SevenNet-0 (machine-learned potential) gives SrPbSn2O6 [I-42m] a cell volume (Z = 2) of 277.7 Å³ and a volume per atom of 13.89 Å³. DFT-r2SCAN predicts that ScCu2GeSi [P4/nmm] has a cell volume of 150.4 Å³ and a number of atoms in the cell of 10. revPBE+D3 predicts that CeCoIn5 [P4/mmm] has a cell volume of 154.9 Å³ and a number of atoms in the cell of 7. DFT-r2SCAN gives Ta2V3Os [R-3m] a cell volume (hexagonal axes) of 271.8 Å³ and a number of atoms in the cell of 18. PET-OMat-S+D3(BJ) (machine-learned potential) predicts that t-elemental selenium has a cell volume (3 atoms) of 75.89 Å³. SevenNet-0 (machine-learned potential) predicts that ZnIn6SiN8 [P3m1] has a cell volume of 235.0 Å³ and a number of atoms in the cell of 16. DFT-r2SCAN gives trithorium tetranitride (Th3N4) [R-3m] a cell volume (hexagonal axes) of 357.0 Å³ and a number of formula units Z of 3. TM predicts that NaIn2SbTe2 [I-4m2] has a cell volume of 440.3 Å³ and a number of atoms in the cell of 12. DFT-r2SCAN gives Cu2HgSiSe2S2 [C2] a cell volume (Z = 2) of 332.6 Å³ and a volume per atom of 20.79 Å³. DFT-PBEsol gives cubic barium metastannate [Pm-3m] a cell volume (Z = 1) of 70.71 Å³. DFT-r2SCAN predicts that K2PdSe2 [Immm] has a cell volume (Z = 2) of 270.6 Å³ and a volume per atom of 27.06 Å³. DFT-r2SCAN gives VMoCoAgZnSi [P1] a cell volume of 1048 Å³, a number of formula units Z of 13 and a volume per atom of 13.44 Å³. MACE-MPA-0 (machine-learned potential) gives BaGa2Al2 [Imm2] a cell volume (10 atoms) of 233.9 Å³ and a volume per atom of 23.39 Å³. DFT-HSE06 gives CsRbBr2F4 [R-3m] a cell volume (hexagonal axes) of 567.7 Å³ and a number of formula units Z of 3. r2SCAN+rVV10 gives Rb2HfOF4 [P4/mmm] a cell volume (8 atoms) of 156.6 Å³. DFT-PBEsol gives In2AlAs3 [Imm2] a cell volume of 314.6 Å³ and a number of formula units Z of 2.